hexagonal Cr5Si3B (P6_3/mcm, No. 193)
functional: r2SCAN + SOC
magnetic anisotropy constant: 0.66 MJ/m³
magnetic anisotropy energy: 0.082 meV per magnetic atom
magnetic anisotropy field: 2.7 T
magnetic hardness parameter: 1.47
bound on the energy product: 76 kJ/m³
spin magnetisation: 0.62 T